Simulation summary

r²SCAN run on monoclinic NaGd2Se3 in C2/m finished: cell volume V = 604.6 Å³, number of formula units Z = 4, volume per atom = 25.19 Å³
PBEsol run on tetragonal TlInTe2 finished: cell volume V (16 atoms) = 503.9 Å³
PET-OMat-S (machine-learned potential) run on orthorhombic Hf2ZrIrN in Cmcm finished: cell volume V = 332.6 Å³, number of atoms in the cell = 20
HSE06 run on SrCa3O4 in I4/mmm finished: cell volume V = 234.9 Å³, number of formula units Z = 2
r²SCAN run on CaB2O4 in C2/c finished: cell volume V (28 atoms) = 307.2 Å³
SevenNet-0 (machine-learned potential) run on trigonal Ta5V in P-3m1 finished: cell volume V = 105.2 Å³, number of atoms in the cell = 6
PBE run on cubic Ge in I-43d finished: cell volume V (16 atoms) = 328.2 Å³
HSE06 run on monoclinic ZnHg3Se2STe in Pm finished: cell volume V (8 atoms) = 225.9 Å³
r²SCAN run on tetragonal CoScCrO4 in P4_122 finished: cell volume V = 307.4 Å³, number of atoms in the cell = 28
PBEsol run on rhombohedral BAlN2 in R3m finished: cell volume V (hexagonal axes, Z = 3) = 98.39 Å³
r2SCAN+U run on triclinic Rb11Ni4Te3O19 in P1 finished: cell volume V = 611.2 Å³, number of formula units Z = 1
r2SCAN+rVV10 run on α-PbSnF4 in P4/nmm finished: cell volume V (12 atoms) = 187.4 Å³